PbTi2Li4SiO10 (P-4m2, No. 115) / DFT-PBEsol / conventional cell volume (18 atoms) 201.5 Å³
Ga2Pd6La3 (Im-3m, No. 229) / DFT-r2SCAN / conventional cell volume (44 atoms) 892.8 Å³